Calculated properties

Task: estimate the r2SCAN result for Au1 Cu2 Zn1 [Pmm2, No. 25].
Answer: hull distance 29 meV per atom, cohesive energy (E_coh) 3.27 eV per atom, DOS at the Fermi level 0.28 per eV per atom, γ_band 2.60 mJ/(mol K²), ρ 11.93 g/cm^3 and energy of formation including the spin-orbit interaction -0.103 eV per atom

Task: estimate the r2SCAN result for ScNbRuRh [F-43m].
Answer: hull distance 104 meV per atom, cohesive energy (E_coh) 6.14 eV per atom, DOS at the Fermi level 0.77 per eV per atom, γ_band 7.24 mJ/(mol K²) and ρ 8.83 g/cm^3